r²SCAN gives the 193Ir Mössbauer effect in CrIr₃ in #59 an average isomer shift relative to Ir metal of 0.57 mm/s. r²SCAN gives the 193Ir Mössbauer effect in FeIr₃ in #123 an average isomer shift relative to Ir metal of 0.23 mm/s.